Calculated properties

La3Mg4Ge4 [Immm] | r2SCAN | total spin moment: 0.00 μB/formula unit
PtCd3 [Pm-3m] | r2SCAN | net magnetic moment: 0.00 μB/formula unit